the Ba-Au-In-Ga compound Ba2AuIn3Ga4 [P-4m2] was studied in r²SCAN, where its calculated fundamental gap including spin–orbit effects equals 0.00 eV.